Computed values

PBEsol+U predicts that güggenite (MgCu₂O₃) (remark: without LO-TO splitting) has a highest phonon wavenumber at q = 0 (without LO–TO splitting) of 574 cm⁻¹.

HSE06 gives tetragonal intermetallic Ba₄MgAl (space group P4/mmm, No. 123) (remark: without LO-TO splitting) a highest phonon wavenumber at q = 0 (without LO–TO splitting) of 162 cm⁻¹.

PET-OMAD-S+D3(BJ) (machine-learned potential) predicts that trigonal ordered Cd₀.₂₅Hg₀.₂₅Zn₀.₅Se (space group P3m1, No. 156) (remark: without LO-TO splitting) has a highest phonon wavenumber at q = 0 (without LO–TO splitting) of 235 cm⁻¹.

rVV10 gives triclinic C₆H₁₄N₄O₄Te₂ (space group P1̄, No. 2) (at 1 gigapascals) (remark: without LO-TO splitting) a highest phonon wavenumber at q = 0 (without LO–TO splitting) of 3414 cm⁻¹.

PET-OMat-S (machine-learned potential) gives orthorhombic titanium chromium antimonide TiCrSb (space group Pnma, No. 62) (remark: without LO-TO splitting) a highest phonon wavenumber at q = 0 (without LO–TO splitting) of 267 cm⁻¹.

MACE-MPA-0 (machine-learned potential) gives tetragonal lanthanum molybdenum oxide LaMoO₄ (space group I4₁/amd, No. 141) (remark: without LO-TO splitting) a highest phonon wavenumber at q = 0 (without LO–TO splitting) of 750 cm⁻¹.

PBEsol predicts that triclinic magnesium zinc indium selenide MgZn₂In₂Se₆ (space group P1, No. 1) (remark: without LO-TO splitting) has a highest phonon wavenumber at q = 0 (without LO–TO splitting) of 311 cm⁻¹.

r2SCAN predicts that orthorhombic intermetallic Rh₂CuTi₃ (space group Cmmm, No. 65) (with the lattice vectors of Rh₂CuAl₃) (remark: without LO-TO splitting) has a highest phonon wavenumber at q = 0 (without LO–TO splitting) of 323 cm⁻¹.